[SevenNet-0 (machine-learned potential)] cubic perovskite YAlO3: unit-cell volume = 51.33 Å³, number of atoms in the cell = 5
[rev-vdW-DF2] Y2TaNbSi2 (space group P-4m2, tetragonal): cell volume V = 122.6 Å³, number of formula units Z = 1
[PBEsol] B4NP2Sb (space group Pm): volume of the conventional unit cell (Z = 1) = 92.41 Å³
[r²SCAN+U] MnCrOF2 (space group Ibca, orthorhombic): unit-cell volume = 1002 Å³, number of formula units Z = 16
[PET-OMAD-S (machine-learned potential)] Pd3AsSe (space group C2/m, monoclinic): cell volume V = 350.4 Å³, number of atoms in the cell = 20
[r²SCAN+D4] AgCuTeBr6 (space group R3): cell volume (hexagonal axes, Z = 3) = 790.6 Å³
[PBEsol] alpha-WCl6: unit-cell volume (hexagonal axes, Z = 3) = 569.1 Å³, volume per atom = 27.10 Å³
[SevenNet-l3i5 (machine-learned potential)] Al7As3Bi4 (space group R3m): volume of the conventional unit cell (hexagonal axes) = 1209 Å³, number of formula units Z = 3, volume per atom = 28.80 Å³
[rev-vdW-DF2] 1T-HfTe2 (space group P-3m1, trigonal): cell volume V (Z = 1) = 89.31 Å³
[r²SCAN] Lu4Se3S (space group Pm-3m, cubic): unit-cell volume = 170.8 Å³, number of formula units Z = 1
[rev-vdW-DF2] PdNS2F6 (space group Cmmm, orthorhombic): cell volume (20 atoms) = 292.6 Å³
[PET-MAD-S 1.6 (machine-learned potential)] In3AlB2P6 (space group Cm, monoclinic): cell volume V = 471.4 Å³, number of formula units Z = 2
[r²SCAN] Hf4S5TeSe2 (space group Cm): unit cell volume = 601.5 Å³, number of formula units Z = 2
[optB88-vdW] Cd2Ga2S5 (space group P-3m1): volume of the unit cell = 196.8 Å³, number of atoms in the cell = 9
[r²SCAN] MnGa2PoO8 (space group Cmmm): conventional cell volume = 255.8 Å³, number of atoms in the cell = 24
[PET-OMat-S (machine-learned potential)] W2Mo (space group Cmmm, orthorhombic): cell volume V = 192.5 Å³, number of formula units Z = 4
[r²SCAN+rVV10] Na2LiSbSe3 (space group P213, cubic): unit cell volume (Z = 4) = 679.6 Å³, volume per atom = 24.27 Å³
[r²SCAN+U] MgVO3 (space group Cmcm): unit cell volume = 277.8 Å³, number of formula units Z = 4
[vdW-DF-cx] 3R-TaSe2: volume of the unit cell (hexagonal axes) = 194.8 Å³, number of atoms in the cell = 9
[PET-OMAD-S+D3(BJ) (machine-learned potential)] Cd6HgTe7 (space group R3m): volume of the conventional unit cell (hexagonal axes, 42 atoms) = 1387 Å³
[HSEsol] BaZnOTe (space group P63mc, hexagonal): unit cell volume (Z = 2) = 200.4 Å³
[PBEsol] Ag4TiSe4 (space group I-42m, tetragonal): cell volume (Z = 2) = 429.2 Å³
[PBEsol] TaO2F (space group Imma, orthorhombic): unit-cell volume = 243.1 Å³, number of formula units Z = 4
[PET-OMat-S (machine-learned potential)] InGaAl4P2Sb4 (space group Cm, monoclinic): unit-cell volume = 664.2 Å³, number of formula units Z = 2
[PET-OMat-S (machine-learned potential)] NaIn3As2Te2 (space group P-4m2): unit cell volume = 274.5 Å³, number of formula units Z = 1
[PBEsol] Ni2B (space group P63/mmc, hexagonal): conventional cell volume = 53.78 Å³, number of formula units Z = 2, volume per atom = 8.963 Å³
[PET-OMAD-S (machine-learned potential)] BaMg6Cu2Au2 (space group Amm2): unit cell volume = 454.3 Å³, number of atoms in the cell = 22, volume per atom = 20.65 Å³
[EAM (force field)] CoPt4Cu3 (space group P3m1, trigonal): unit-cell volume (Z = 1) = 103.9 Å³
[PBE] NiB (space group Fm-3m, cubic): cell volume = 70.96 Å³, number of formula units Z = 4
[GFN1-xTB (tight binding)] beta-Sn: cell volume = 89.14 Å³, number of atoms in the cell = 4
[PBE] Sb2FeGaO6 (space group R3, rhombohedral): unit cell volume (hexagonal axes) = 401.4 Å³, number of atoms in the cell = 30, volume per atom = 13.38 Å³
[PET-OMat-S (machine-learned potential)] TiRu2Al3 (space group P4/mmm, tetragonal): unit cell volume (Z = 1) = 87.42 Å³